{"compound": "Ti2TaNbRu2Al10", "space_group": "I4/mmm", "method": "GAM", "cell volume [Å³]": 486.3, "number of formula units Z": 2}
{"compound": "AgAu2RhSc4", "space_group": "R-3m", "method": "DFT (PBEsol)", "cell volume (hexagonal axes, Z = 3) [Å³]": 439.6}
{"compound": "SnGeS2", "space_group": "Pmc21", "method": "DFT-LDA", "cell volume [Å³]": 168.9, "number of atoms in the cell": 8, "volume per atom [Å³]": 21.11}
{"compound": "KCsFCl", "space_group": "P4/mmm", "method": "DFT (PBEsol)", "cell volume (Z = 1) [Å³]": 127.7}
{"compound": "ZrTaS4", "space_group": "P2/m", "method": "rev-vdW-DF2", "cell volume (6 atoms) [Å³]": 123.5}
{"compound": "W4Ta2C3N3", "space_group": "P3m1", "method": "TM", "cell volume (12 atoms) [Å³]": 126.8, "volume per atom [Å³]": 10.57}
{"compound": "copper aluminum ditelluride", "space_group": "I-42d", "method": "r2SCAN+D4", "cell volume (16 atoms) [Å³]": 433.0}
{"compound": "cubic TaSrO3", "method": "DFT (PBEsol)", "cell volume [Å³]": 65.10, "number of formula units Z": 1, "volume per atom [Å³]": 13.02}
{"compound": "RhMnLiO4", "space_group": "Imma", "method": "PBE+U", "cell volume (28 atoms) [Å³]": 300.2}
{"compound": "Al3TiHf4", "space_group": "Fmmm", "method": "SevenNet-l3i5 (machine-learned potential)", "cell volume [Å³]": 610.9, "number of formula units Z": 4}
{"compound": "InGa2AlO6", "space_group": "Cm", "method": "SevenNet-0 (machine-learned potential)", "cell volume (20 atoms) [Å³]": 232.2}
{"compound": "HfMgF6", "space_group": "C2/m", "method": "DFT (PBEsol)", "cell volume (16 atoms) [Å³]": 252.8}